DFT results

Within Boltzmann equation in r2SCAN+rVV10, Cd<sub>4</sub>TeSe<sub>3</sub> in P-43m, cubic is found to have a fraction of the phonon thermal conductivity carried by interband tunneling at room temperature (r2SCAN BTE) of 3.00 %, a max-to-min anisotropy ratio of the phonon thermal conductivity at room temperature from r²SCAN BTE calculations of 1.00, a smallest eigenvalue of the κ<sub>L</sub> tensor at room temperature (r2SCAN-BTE) of 3.86 W m⁻¹ K⁻¹, a mean relative spectral width of the phonon modes at room temperature from Boltzmann transport theory at the r²SCAN level of 2.90 % and a directionally averaged lattice thermal conductivity κ<sub>L</sub> at room temperature from the r2SCAN phonon BTE of 3.86 W m⁻¹ K⁻¹.